Simulation summary

half-Heusler NbRuSb
functional: LDA
computed band gap: 0.3 eV

cubic antiperovskite Ba₃NBi
functional: HSE06
computed band gap: 0.3 eV